Calculated properties

Compound, Symmetry, Functional, Remark, Intrinsic carrier concentration n_i at T = 300 K [per cm³], Intrinsic carrier concentration n_i at T = 600 K [per cm³], Intrinsic carrier concentration n_i at T = 900 K [per cm³]
Cu2TiTe3, C2/m, HSE06+SOC, -, 5.5e+16, 3.6e+18, 2e+19
Bi4GeS7, Cm, r²SCAN+SOC, "The undoped crystal's own electrons and holes change the coefficient by 10 μV/K or more up to 10¹⁹ per cm³ at 600 K and up to 10²⁰ at 900 K, and the second set's often at heavier doping and lower temperature too. Those values, of which some even have their sign reversed, hang on the gap, and on giving electrons and holes the same relaxation time. r2SCAN usually makes a gap too narrow. HSE06 gives these bands a gap of 0.56 eV", 2.8e+16, 2.4e+18, 1.4e+19
Ba3P4, Fdd2, r²SCAN+SOC, "The undoped crystal's own electrons and holes change the coefficient by 10 μV/K or more up to 10¹⁸ per cm³ at 600 K and up to 10¹⁹ at 900 K, and the second set's often at heavier doping and lower temperature too. Those values, of which some even have their sign reversed, hang on the gap, and on giving electrons and holes the same relaxation time. r2SCAN usually makes a gap too narrow. HSE06 gives these bands a gap of 1.09 eV", 4.9e+13, 1.2e+17, 2.5e+18
Sc3TlC, Pm-3m, HSE06+SOC, -, 4e+19, 8.5e+19, 1.6e+20